Task: estimate the r²SCAN with HSE06 band edges result for Ca on InP(110) (remark: this method failed a lab check: a barrier's change between two contacts on one III–V crystal; this method failed a lab check: a barrier's change between two nitrides or other such compounds on Si or Ge).
Answer: electron injection barrier 0.27 eV and hole injection barrier 1.07 eV

Task: estimate the v2-sregTM result for monoclinic Rb2TeBr4I2 (C2/m).
Answer: electron effective mass 0.47 m0